First-principles data

Measurements on AlI3 (P21/c) find a heat capacity of 98.7 J/(mol K) (single crystal, 298 K). AlI₃ [P2₁/c] was studied in a learned potential, harmonic, at constant volume, on a structure that the potential relaxed and DFT didn't, where its MLIP harmonic CV(298 K) equals 94.0 J/(mol K).